DFT results

C$_{3}$H$_{12}$N$_{12}$O$_{3}$ [P-1] by r2SCAN+rVV10 shifted to the HSE06 gap => refractive index n (λ → ∞) 1.71, ε$_{∞}$ 2.92, refractive index at 589 nm 1.74, birefringence Δn at long wavelengths 0.248, 589 nm birefringence 0.285, Abbe number V$_{d}$ 27
C22H28N2O2S2 [C2] by r2SCAN+rVV10 shifted to the HSE06 gap => refractive index n (λ → ∞) 1.72, ε$_{∞}$ 2.95, refractive index at 589 nm 1.75, birefringence Δn at long wavelengths 0.171, 589 nm birefringence 0.188, Abbe number V$_{d}$ 34
NbHgBr$_{6}$ [C2/m] by r2SCAN+rVV10 shifted to the HSE06 gap => refractive index n (λ → ∞) 2.44, ε$_{∞}$ 5.98, birefringence Δn at long wavelengths 0.657, 589 nm birefringence 4.914, photon energy at which the direct absorption coefficient reaches 1 μm⁻¹ 2.04 eV, theoretical onset–gap separation (E$_{onset}$ − E$_{gap}$) 0.11 eV
ZnN$_{6}$ [C2] by r2SCAN shifted to the HSE06 gap => refractive index n (λ → ∞) 1.86, ε$_{∞}$ 3.44, refractive index at 589 nm 1.90, birefringence Δn at long wavelengths 0.641, 589 nm birefringence 0.700, Abbe number V$_{d}$ 25
Sn$_{2}$In$_{2}$Se$_{5}$ [C2/m] by r2SCAN+rVV10 shifted to the HSE06 gap => refractive index n (λ → ∞) 3.56, ε$_{∞}$ 12.6, refractive index at 589 nm 3.73, birefringence Δn at long wavelengths 0.887, 589 nm birefringence 1.392, photon energy at which the direct absorption coefficient reaches 1 μm⁻¹ 0.66 eV
NdLa$_{2}$K$_{3}$O$_{6}$ [C2/m] by r2SCAN shifted to the HSE06 gap => refractive index n (λ → ∞) 1.84, ε$_{∞}$ 3.37, refractive index at 589 nm 1.87, birefringence Δn at long wavelengths 0.093, 589 nm birefringence 0.101, Abbe number V$_{d}$ 36
Ni2GaSbO6 [R3] by r2SCAN+U shifted to the HSE06 gap => refractive index n (λ → ∞) 2.03, ε$_{∞}$ 4.11, refractive index at 589 nm 2.08, birefringence Δn at long wavelengths 0.017, 589 nm birefringence 0.017, Abbe number V$_{d}$ 29
CoZnMgF$_{6}$ [P-31c] by r2SCAN+U shifted to the HSE06 gap => refractive index n (λ → ∞) 1.49, ε$_{∞}$ 2.21, refractive index at 589 nm 1.50, birefringence Δn at long wavelengths 0.028, 589 nm birefringence 0.029, Abbe number V$_{d}$ 86
Na4Sr2GeP4 [Cc] by r2SCAN+rVV10 shifted to the HSE06 gap => refractive index n (λ → ∞) 2.59, ε$_{∞}$ 6.70, refractive index at 589 nm 2.90, birefringence Δn at long wavelengths 0.046, 589 nm birefringence 0.102, photon energy at which the direct absorption coefficient reaches 1 μm⁻¹ 1.55 eV
AlC$_{3}$NS$_{2}$Cl$_{5}$ [P-1] by r2SCAN+rVV10 shifted to the HSE06 gap => refractive index n (λ → ∞) 2.08, ε$_{∞}$ 4.33, refractive index at 589 nm 2.12, birefringence Δn at long wavelengths 0.600, 589 nm birefringence 1.207, photon energy at which the direct absorption coefficient reaches 1 μm⁻¹ 1.41 eV
Fe$_{2}$Pb$_{3}$F$_{12}$ [P-1] by r2SCAN+U shifted to the HSE06 gap => refractive index n (λ → ∞) 1.74, ε$_{∞}$ 3.04, refractive index at 589 nm 1.77, birefringence Δn at long wavelengths 0.018, 589 nm birefringence 0.018, Abbe number V$_{d}$ 35
Sr2TeSe [R3m] by r2SCAN+rVV10 shifted to the HSE06 gap => refractive index n (λ → ∞) 2.28, ε$_{∞}$ 5.19, refractive index at 589 nm 2.43, birefringence Δn at long wavelengths 0.076, 589 nm birefringence 0.096, Abbe number V$_{d}$ 10
BaCaO7Pa2 [I-4m2, tetragonal] by r2SCAN shifted to the HSE06 gap + SOC => refractive index n (λ → ∞) 1.89, ε$_{∞}$ 3.59, refractive index at 589 nm 1.93, birefringence Δn at long wavelengths 0.040, 589 nm birefringence 0.040, Abbe number V$_{d}$ 38
Bi$_{2}$Ag$_{2}$Na$_{3}$Rb [Pm] by r2SCAN shifted to the HSE06 gap + SOC => refractive index n (λ → ∞) 3.55, ε$_{∞}$ 12.6, refractive index at 589 nm 3.63, birefringence Δn at long wavelengths 0.873, 589 nm birefringence 1.379, photon energy at which the direct absorption coefficient reaches 1 μm⁻¹ 0.66 eV
HgSrSiS$_{4}$ [Ama2] by r2SCAN+rVV10 shifted to the HSE06 gap => refractive index n (λ → ∞) 2.31, ε$_{∞}$ 5.35, refractive index at 589 nm 2.43, birefringence Δn at long wavelengths 0.207, 589 nm birefringence 0.239, Abbe number V$_{d}$ 15
AgLiCl$_{2}$ [I-42d] by r2SCAN shifted to the HSE06 gap => refractive index n (λ → ∞) 1.72, ε$_{∞}$ 2.96, refractive index at 589 nm 1.75, birefringence Δn at long wavelengths 0.016, 589 nm birefringence 0.017, Abbe number V$_{d}$ 37